Simulation summary

- 3R-MoSSe: PBE+rVV10L unit cell volume (hexagonal axes) 174.4 Å³, number of atoms in the cell 9, volume per atom 19.38 Å³
- monoclinic cesium niobium oxide (Cs₅Nb₁₂O₃₂) [Cm, monoclinic]: r²SCAN volume of the conventional unit cell (Z = 2) 1647 Å³
- Cu3Pt2GaIr6S16 [I-42m]: HSE unit cell volume 1962 Å³, number of atoms in the cell 112
- tetragonal copper(I) sulfide [P4₃2₁2, tetragonal]: r2SCAN+rVV10 volume of the conventional unit cell 172.2 Å³, number of formula units Z 4, volume per atom 14.35 Å³
- OsNbO4 [Pc]: r²SCAN volume of the conventional unit cell (Z = 2) 134.3 Å³
- orthorhombic intermetallic NbMo₂In₉ [Fmmm, orthorhombic]: r²SCAN volume of the unit cell (Z = 4) 976.7 Å³
- monoclinic intermetallic Y₆ScAl₂ [C2/m, monoclinic]: r²SCAN unit cell volume 504.2 Å³, number of atoms in the cell 18
- rosiaite (lead metaantimonate): WC cell volume V (Z = 1) 133.3 Å³
- Dy5BS4 [I4/m]: r²SCAN volume of the unit cell 415.8 Å³, number of atoms in the cell 20
- tetragonal potassium mercury tin telluride (K₂HgSnTe₄) [I-42m, tetragonal]: r²SCAN unit cell volume (16 atoms) 562.6 Å³
- tetragonal chromium rhenium oxide (Cr₂ReO₆) [P4₂/mnm, tetragonal]: GGA-PBE cell volume (18 atoms) 185.2 Å³
- orthorhombic intermetallic La₂AuCu [Pmc2₁, orthorhombic]: PET-MAD-S 1.6 (machine-learned potential) (remark: doubtful: it relaxed to a cell whose proportions differ from the given one's by over 8%) unit cell volume (Z = 2) 209.0 Å³, volume per atom 26.12 Å³
- triclinic lithium bismuth oxide (Li₄Bi₂O₅) [P-1, triclinic]: r²SCAN volume of the conventional unit cell 284.0 Å³, number of formula units Z 2
- tetragonal Mg₂K₂PAs [P4mm, tetragonal]: GGA-PBEsol volume of the unit cell 151.8 Å³, number of formula units Z 1
- orthorhombic lanthanum hafnium oxide (LaHfO) [Pbcm, orthorhombic]: r²SCAN unit cell volume 1363 Å³, number of atoms in the cell 72
- BaNiC2 [P41]: r2SCAN+rVV10 unit cell volume (Z = 4) 246.9 Å³
- rocksalt lead(II) sulfide: vdW-DF-cx unit-cell volume (Z = 4) 212.0 Å³
- monoclinic ordered SnTe₀.₇₅S₀.₅Se₀.₇₅ [Cm, monoclinic]: BEEF-vdW (remark: doubtful: it relaxed to a cell whose proportions differ from the given one's by over 8%) conventional cell volume 738.1 Å³, number of atoms in the cell 24
- monoclinic intermetallic Ir₂Ga₉ [P2₁/c, monoclinic]: r²SCAN volume of the unit cell 361.5 Å³, number of atoms in the cell 22, volume per atom 16.43 Å³
- Y2ScP3 [P-3m1]: GGA-PBE conventional cell volume 128.5 Å³, number of atoms in the cell 6
- InGaAl2N4 [Cm]: LAK unit cell volume 194.7 Å³, number of formula units Z 2
- CuIn31P31I [R3m]: GGA-PBEsol unit cell volume (hexagonal axes, 192 atoms) 4884 Å³
- rhombohedral intermetallic LaHfZn₁₇ [R3m, rhombohedral]: r²SCAN unit-cell volume (hexagonal axes, 57 atoms) 877.8 Å³
- orthorhombic WHBr₂ [Cmcm, orthorhombic]: r2SCAN+U+rVV10 cell volume V (16 atoms) 376.3 Å³